DFT results

## Cl4Fr2I2Mn (space group I4/mmm)
LAK results
remark: doubtful: it includes the strain energy of another functional's geometry
energy of mixing from Fr2MnCl6 and Fr2MnI6 in the Fm-3m structure: -9.094 meV/atom